Simulation summary

RPBE against the same structure gives PtScSi (P-62m) (compare: structure) a RPBE energy relative to the lower-energy structure reported for its trial of 47 meV atom⁻¹.